Calculated properties

Formula; Functional; Electron effective mass m_e* along the b direction [m_e]; Electron effective mass at 9° from c* [m_e]; m_e* at 9° from a [m_e]
double perovskite La2NiTiO6; r²SCAN+U; 4.0; 8.8; 17